First-principles data

α-NaFeO2-type HfN2Sr
functional: r²SCAN
lattice thermal conductivity κa at 300 K from r2SCAN BTE calculations: 7.68 W/(m·K)
b-axis κl at T = 300 K obtained by solving the BTE with the r²SCAN functional: 7.68 W/(m·K)
κL,c(300 K) from DFT (r2SCAN) + phonon BTE: 5.55 W/(m·K)
phonon mean free path at 50% cumulative lattice thermal conductivity at 300 K (BTE, r2SCAN): 10.2 nm
lattice contribution to the thermal conductivity at 300 K (directional average, single isotope per element, r2SCAN + BTE): 7.00 W/(m·K)
four-phonon contribution to the total scattering rate of heat-carrying phonons at 300 K (BTE, r2SCAN): 13.8 %

Ga2OTi6 (No. 225)
functional: r²SCAN
lattice thermal conductivity κa at 300 K from r2SCAN BTE calculations: 12.89 W/(m·K)
b-axis κl at T = 300 K obtained by solving the BTE with the r²SCAN functional: 12.89 W/(m·K)
κL,c(300 K) from DFT (r2SCAN) + phonon BTE: 12.89 W/(m·K)
phonon mean free path at 50% cumulative lattice thermal conductivity at 300 K (BTE, r2SCAN): 24.4 nm
lattice contribution to the thermal conductivity at 300 K (directional average, single isotope per element, r2SCAN + BTE): 13.35 W/(m·K)
four-phonon contribution to the total scattering rate of heat-carrying phonons at 300 K (BTE, r2SCAN): 4.7 %